{"compound": "B2 RuAl", "method": "r²SCAN", "density of states within about 0.2 eV of the Fermi energy [states/eV per atom]": 0.758, "Fermi-surface average of vF [10⁵ m/s]": 5.805, "intraband plasma frequency ωp (isotropic average) [eV]": 7.984, "bulk resistivity × MFP, directional mean [10⁻¹⁶ Ω m²]": 5.621}